Compound & Symmetry & Theory & Result \\
\hline
ZrRhBe2 & Fm-3m & r2SCAN meta-GGA & volume of the conventional unit cell 204.3 Å³; number of formula units Z 4 \\
Ge3S2Se2Te2 & P3m1 & r²SCAN+D3(BJ) & volume of the conventional unit cell (9 atoms) 207.9 Å³ \\